DFT-HSE06 gives alpha-strontium metasilicate (C2/c, monoclinic) (+3.6% (001) biaxial strain) a theoretical lowest direct bandgap of 6.245 eV.

GW (G0W0@HSE06) gives Cu2 Ge1 Hg1 S2 Se2 (C2, monoclinic) a Z factor at the valence band edge of 0.74 and a QP weight at the CBM of 0.78.

evGW0@PBEsol gives Co4 Ge3 Si1 V4 (P-43m, cubic) a theoretical lowest direct bandgap of 1.345 eV.

r2SCAN+U shifted to the HSE06 gap predicts that Bi1 Cr1 O6 W1 (P4₂nm, tetragonal) has a no(589 nm) of 2.66 and a refractive index nc at 589 nm of 2.77.